Simulation summary

| crystal | space group | theory | result |
|---|---|---|---|
| WCoZn2O6 | R3 | r²SCAN+U | Neel temperature 11 K; mean field temperature 13 K; Curie Weiss temperature -15 K; magnon bandwidth 2.5 meV; fastest magnon speed 1.7 km/s; slowest magnon speed 1.2 km/s |
| CrCu2Te4 | P-42m | r²SCAN | Neel temperature 357 K; mean field temperature 464 K; Curie Weiss temperature -690 K; magnon bandwidth 135 meV; slowest magnon speed 61 km/s |
| FrVI3 | P63/mmc | r²SCAN+U+rVV10 | Neel temperature 26 K; mean field temperature 244 K; Curie Weiss temperature -252 K |
| Na2Co2(C2O4)3·2H2O | P21/c | r²SCAN+U+rVV10 | Neel temperature 0.80 K; mean field temperature 16 K; Curie Weiss temperature -16 K; magnon bandwidth 1.7 meV; fastest magnon speed 0.80 km/s |
| Ni3Fe4(PO4)6 | P-1 | r²SCAN+U | Neel temperature 52 K; mean field temperature 79 K; Curie Weiss temperature -91 K; magnon bandwidth 11 meV; fastest magnon speed 4.1 km/s; slowest magnon speed 2.1 km/s |